DFT results

Formula	Symmetry	Case	Functional	Remark	Result	experiment
TcTi	No. 221	-	DFT (PBEsol)	-	density 8.395 g/cm³; mean NN distance 2.656 Å; a-axis length 3.066 Å; mean bond length between the Tc site and its 8 nearest neighbours 2.656 Å	a = 3.11 Å (CsCl type, annealed at 700 °C, X-ray diffraction)
PdSiSe	No. 29	-	r²SCAN+rVV10	-	E_f -0.48 eV per atom	-
ZrSiC₂	No. 156	-	DFT (PBE)	-	directional harmonic mean hole mass ⟨1/mh*⟩⁻¹ 0.352 m_e	-
Mn₂Y₃Si₃	No. 63	-	r2SCAN meta-GGA	-	density 4.83 g/cm³; E_coh per atom 4.84 eV per atom; total density of states (TDOS) at EF 0.59 per eV per atom	-
NaHf2N3	Cmcm	-	r2SCAN meta-GGA	-	DOS effective mass of electrons mde 0.478 m_e; m*e along the lightest axis 0.21 m_e; electron effective mass in the heaviest direction 2.584 m_e; energy of the next band above the CBM at the same k-point, relative to the CBM 1.87 eV; hole density-of-states effective mass 1.09 m_e; hole effective mass in the lightest direction 0.211 m_e	-
silver copper sulfide	No. 63	external pressure of 20 GPa	DFT (PBEsol)	-	density 8.594 g/cm³; mean NN distance 2.412 Å; d_min(Cu–first shell) 2.266 Å; longest center-to-vertex distance in the Cu coordination polyhedron 2.266 Å; volume change -25.39 %	AgCuS (stromeyerite, Cmcm) at ambient pressure: density = 6.33 g/cm³ (calculated from X-ray cell)
PtZr₄Si₂	No. 65	-	r2SCAN meta-GGA	-	E_f -0.77 eV per atom	-
GaNH₂F₂	No. 63	-	r²SCAN+rVV10	-	magnetization M 0.00 μB per atom	-
cubic perovskite thallium cadmium fluoride	-	-	r²SCAN+rVV10	-	magnetization M 0.00 μB per atom	-
Cu4Al3	R-3m	-	MACE-MPA-0 (machine-learned potential)	-	VRH shear modulus G 36.99 GPa; polycrystalline Young's modulus (Hill) 99.23 GPa; elastic constant C11 161.4 GPa; elastic constant C12 88.83 GPa; elastic constant C13 72.39 GPa; elastic constant C33 150.5 GPa	-
Na3Li2Ge2S5	P-1	gap: HSE06, wavelength: 589, thickness: 500	r²SCAN with independent particles and HSE06's gap, at long wavelengths	-	static refractive index in the independent-particle approximation 2.15; independent-particle birefringence Δn in the long-wavelength limit 0.056	-
lithium-doped SnS with a dopant concentration of 10^18.7 cm⁻³, grown at 300 °C and anion share 0.5	-	-	r²SCAN	an upper limit	compensating charge density (log10 of the value in cm⁻³) 12	-
BiPt₂Y₂Sb	No. 115	-	DFT (PBE)	-	calculated energy band gap 0.00 eV	-
LiBaCl3	I4/mcm	-	r2SCAN meta-GGA	-	mean atomic volume 23.6 Å3/atom	-
Nb₃HfB₈	No. 191	-	PET-OMAD-S (machine-learned potential)	-	elastic constant C44 229.7 GPa; largest normal-mode wavenumber at the simulation cell's Brillouin-zone center 772.2 cm⁻¹; energy relative to the composition-weighted average of HfB₂ and NbB₂ in their P6/mmm forms -9.332 meV/atom; Poisson's ratio from the Hill-averaged bulk and shear moduli 0.199; polycrystalline longitudinal sound velocity 7.931 km s⁻¹; transverse sound velocity vt of the polycrystalline aggregate 4.863 km s⁻¹	-
bismuthinite (bismuth trisulfide)	No. 62	nanosheet, layer number N = 1	PBE+D3(BJ)	-	cleavage energy Ecl 0.71 J m-2	-
CsH₃F₄	No. 161	-	r2SCAN meta-GGA	-	E_f -2.08 eV per atom	-
(010)-oriented MoW₂Nb surface	No. 35	4.5 Å thick film	r2SCAN meta-GGA	-	density of states N(E) averaged over approximately EF ± 0.2 eV 0.853 states/eV per atom	-
half-Heusler RuVSb	No. 216	-	r²SCAN+rVV10	-	density 8.46 g/cm³; energy relative to competing phases 2 meV/atom; E_coh per atom 5.11 eV per atom	-
CsCuIn2S4	I-4m2	-	r2SCAN meta-GGA	-	E_f -0.89 eV per atom	-
Ni2ZrSi2	I4/mmm	-	DFT-LDA	-	density of states N(E) averaged over approximately EF ± 0.2 eV 0.565 states/eV per atom	-
Rb2Pt3O4	Fmmm	-	HSE06 hybrid DFT	-	magnetization M 0.00 μB per atom	-
AlCsPoTe	No. 24	-	HSEsol	-	calculated energy band gap 2.40 eV	-
OsNiLa₂Si₆	No. 38	-	DFT (PBEsol)	-	magnetization M 0.00 μB per atom	-